Computed values

Sr3W2O9 in C2/c / r²SCANh / formation energy: -2.90 eV/atom